- Mn3Ir (Pmmn): DFT (r2SCAN) elastic stiffness constant C11 275 GPa, elastic stiffness constant C12 62.3 GPa, elastic stiffness constant C13 72.7 GPa, elastic stiffness constant C22 237 GPa, elastic stiffness constant C23 110 GPa, elastic stiffness constant C33 210 GPa
- Ta-Fe-Bi compound Ta6FeBi2 (P-62m): PBEsol+DMFT largest local d moment surviving at long times in the paramagnet 0.186 μB, largest instantaneous d-electron local moment 1.744 μB, quasiparticle mass renormalization 1.062